Simulation summary

formula & space group & method & result \\
\hline
C$_{12}$H$_{12}$O$_7$ & P$\bar{1}$ & HSE06 & calculated lowest direct bandgap 4.13 eV; calculated band gap with SOC 4.13 eV \\
CsTiCl5 & Imm2 & HSE06 & calculated lowest direct bandgap 3.93 eV; calculated band gap with SOC 3.86 eV \\
LiBeSb & R3m & HSE06 & calculated lowest direct bandgap 1.97 eV; calculated band gap with SOC 1.24 eV \\
GeVTe$_3$ & P$\bar{1}$ & HSE06 & calculated lowest direct bandgap 0.90 eV \\